PBE+U predicts that AgVO2F2 (space group P21/m) has a conventional cell volume (12 atoms) of 168.4 Å³.
PET-MAD-S 1.6 (machine-learned potential) predicts that PdZr₆Te₂ (space group P6̄2m) has a conventional cell volume of 196.6 Å³, a number of atoms in the cell of 9 and a volume per atom of 21.85 Å³.
DFT (PBEsol) gives InCu₂AlO₄ (space group C2/m) a conventional cell volume of 188.8 Å³ and a number of formula units Z of 2.
r²SCAN+D4 predicts that BeCaSi₂N₄ (space group I4̄) has a conventional cell volume (Z = 2) of 163.9 Å³.
r2SCAN meta-GGA gives NbCaP₂ (space group R3̄m) a conventional cell volume (hexagonal axes, 12 atoms) of 232.4 Å³.
DFT-LDA predicts that ZnMn (space group P4/mmm) has a conventional cell volume (Z = 1) of 24.75 Å³.
MACE-MPA-0 (machine-learned potential) predicts that MgSrBa₂Si₂ (space group Pmc2₁) has a conventional cell volume (Z = 2) of 378.6 Å³ and a volume per atom of 31.55 Å³.
MACE-MPA-0 (machine-learned potential) predicts that α-titanium (space group P6₃/mmc) has a conventional cell volume of 34.55 Å³ and a number of atoms in the cell of 2.
HSE06 hybrid DFT predicts that GaCuSeS (space group I2₁2₁2₁) has a conventional cell volume of 327.8 Å³ and a number of formula units Z of 4.
r2SCAN meta-GGA predicts that PbCl2-type calcium fluoride has a conventional cell volume of 147.2 Å³, a number of formula units Z of 4 and a volume per atom of 12.27 Å³.
r²SCAN+rVV10 predicts that LuKGeSe₃ (space group P2₁/m) has a conventional cell volume of 337.4 Å³ and a number of atoms in the cell of 12.
DFT (PBEsol) gives AgLiF₂ (space group R3̄m) a conventional cell volume (hexagonal axes, 12 atoms) of 140.6 Å³ and a volume per atom of 11.72 Å³.
PET-OMAD-S (machine-learned potential) predicts that GaIn₅Sb₆ (space group Pm) has a conventional cell volume (Z = 1) of 402.6 Å³ and a volume per atom of 33.55 Å³.
r²SCAN+SOC gives Cd₂GeSiAs₄ (space group I4̄) a conventional cell volume of 393.4 Å³, a number of formula units Z of 2 and a volume per atom of 24.59 Å³.
r2SCAN meta-GGA predicts that TiZrGe₂Si₂ (space group C2) has a conventional cell volume of 194.3 Å³, a number of formula units Z of 2 and a volume per atom of 16.19 Å³.
HSE06+D3(BJ) gives GaInTe₃ (space group P2₁/m) a conventional cell volume (10 atoms) of 315.2 Å³ and a volume per atom of 31.52 Å³.